First-principles data

## SiO2 (130) surface (C2/m), O-terminated, with Si beneath, from the bulk band edges
DFT (r2SCAN) results
surface electron affinity (EA): 2.03 eV
observed: SiO2 (amorphous): surface electron affinity = 0.9 eV (300 K, approximate)

## GaCrV2O6 (R3)
r²SCAN+U results
shortest Ga–O bond length: 1.92 Å
shortest Cr–O bond length: 1.97 Å
shortest V–O bond length: 1.97 Å

## NaLi3Si6 (Pnma)
HSE06 + SOC results
a-axis Seebeck coefficient αa (undoped, T = 300 K): 616 uV/K
a-axis Seebeck coefficient αa (undoped, T = 600 K): 302 uV/K
a-axis Seebeck coefficient αa (undoped, T = 900 K): 208 uV/K
undoped b-axis Seebeck coefficient at 300 K: -512 uV/K
undoped b-axis Seebeck coefficient at 600 K: -307 uV/K
undoped b-axis Seebeck coefficient at 900 K: -240 uV/K

## InSb(110) on a SrSe(100) substrate
r²SCAN+rVV10 results
interfacial work of separation: 0.389 J m-2
shortest interatomic distance across the interface: 2.86 Å
interfacial dipole energy: 1.06 eV